{"compound": "half-Heusler TaRuSb", "system": "N_Sb", "method": "HSE", "trap level Et − Ev (+4/+1) [eV]": 0.15, "trap depth Ec − Et (+4/+1) [eV]": 1.14, "trap level Et − Ev (−1/−2) [eV]": 0.83, "trap depth Ec − Et (−1/−2) [eV]": 0.46, "trap level Et − Ev (−2/−3) [eV]": 1.00, "trap depth Ec − Et (−2/−3) [eV]": 0.29}
{"compound": "Ca2LaNbO6", "space_group": "Pc, #7", "system": "Li_Ca, site 2a at 0.23 0.25 0.75", "method": "HSE", "trap level Et − Ev (+3/+2) [eV]": 0.72, "trap depth Ec − Et (+3/+2) [eV]": 4.38, "trap level Et − Ev (+2/+1) [eV]": 1.01, "trap depth Ec − Et (+2/+1) [eV]": 4.09, "trap level Et − Ev (+1/−1) [eV]": 1.20, "trap depth Ec − Et (+1/−1) [eV]": 3.90}
{"compound": "CoNbO4", "space_group": "C2/m, #12", "system": "N_O, site 4i at 0.26 0 0.64", "method": "r²SCAN with HSE06 band edges", "trap level Et − Ev (+1/0) [eV]": 1.36, "trap depth Ec − Et (+1/0) [eV]": 2.01, "trap level Et − Ev (0/−1) [eV]": 2.24, "trap depth Ec − Et (0/−1) [eV]": 1.13}
{"compound": "orthorhombic BeSiN2", "space_group": "Pna21, #33", "system": "Al_Be", "method": "HSE", "remark": "further charges may be stable", "trap level Et − Ev (+1/−1) [eV]": 5.59, "trap depth Ec − Et (+1/−1) [eV]": 0.91}
{"compound": "α-quartz SiO2", "space_group": "P3221", "system": "C on O's site next to interstitial Na", "method": "PBE0", "remark": "C_O–Na_i(+3) may not be converged; C_O–Na_i(+2) may not be converged; the host may rearrange around C_O–Na_i(+3)", "trap level Et − Ev (+3/+2) [eV]": 1.29}
{"compound": "C-type Sc2O3", "system": "nearest-neighbor N_O–Al_Sc pair", "method": "r²SCAN", "remark": "the host may rearrange around Al_Sc–N_O(+3)", "trap level Et − Ev (+4/+3) [eV]": 0.38, "trap level Et − Ev (+3/+2) [eV]": 0.72}
{"compound": "CuHg2AlSe4", "space_group": "I-4", "system": "Cu vacancy", "method": "r²SCAN+rVV10 with HSE06 band edges", "trap level Et − Ev (0/−1) [eV]": 0.02, "trap depth Ec − Et (0/−1) [eV]": 0.85}
{"compound": "SrSnV2O8", "space_group": "C2/c, #15", "system": "Vac_O, site 8f at 0.23 0.23 0.21", "method": "DD-RSH-CAM", "trap level Et − Ev (+2/+1) [eV]": 2.77, "trap depth Ec − Et (+2/+1) [eV]": 4.12}
{"compound": "ordered Hf0.5Zr0.5O2", "space_group": "Cmmm, #65", "system": "Zr_i", "method": "r²SCAN with HSE06 band edges", "remark": "further charges may be stable", "trap level Et − Ev (+4/+3) [eV]": 3.54, "trap depth Ec − Et (+4/+3) [eV]": 1.75, "trap level Et − Ev (+3/+2) [eV]": 3.58, "trap depth Ec − Et (+3/+2) [eV]": 1.72, "trap level Et − Ev (+2/0) [eV]": 4.36, "trap depth Ec − Et (+2/0) [eV]": 0.93}
{"compound": "GaAs", "system": "I_As", "method": "r²SCAN with HSE06 band edges", "trap level Et − Ev (+2/+1) [eV]": 1.33, "trap depth Ec − Et (+2/+1) [eV]": 0.02, "trap level Et − Ev (+1/0) [eV]": 1.33, "trap depth Ec − Et (+1/0) [eV]": 0.02}
{"compound": "antifluorite K2Te", "system": "V_K", "method": "r²SCAN+rVV10 with HSE06 band edges", "remark": "further charges may be stable", "trap level Et − Ev (0/−1) [eV]": 1.18, "trap depth Ec − Et (0/−1) [eV]": 1.82}
{"compound": "K3ErSi3O8(OH)2", "space_group": "Pnma, #62", "system": "Si_i", "method": "r²SCAN with HSE06 band edges", "remark": "further charges may be stable; 4f levels left out", "trap level Et − Ev (+2/+1) [eV]": 3.60, "trap depth Ec − Et (+2/+1) [eV]": 2.93, "trap level Et − Ev (+1/0) [eV]": 5.07, "trap depth Ec − Et (+1/0) [eV]": 1.47}